zinc-blende indium(III) phosphide / PET-MAD-S 1.6 (machine-learned potential) / volume of the unit cell 205.7 Å³ / number of atoms in the cell 8
Na3ZnB5O10 (P21/c, monoclinic) / r2SCAN meta-GGA / volume of the unit cell 852.0 Å³ / number of atoms in the cell 76